{"formula": "BiBO₃", "sg": "P2₁", "xc": "r²SCAN+rVV10", "unit cell volume [Å³]": 129.7, "number of formula units Z": 2}
{"formula": "Fe3Hf2Si2P2", "sg": "Cmce", "xc": "DFT-PBE", "unit cell volume (Z = 4) [Å³]": 472.7, "volume per atom [Å³]": 13.13}
{"formula": "Rb2AuRhF6", "sg": "Fm-3m", "xc": "DFT-PBEsol", "unit cell volume (40 atoms) [Å³]": 655.5, "volume per atom [Å³]": 16.39}
{"formula": "SnO₂", "sg": "R32", "xc": "PET-OMAD-S (machine-learned potential)", "unit cell volume (hexagonal axes, 27 atoms) [Å³]": 697.0}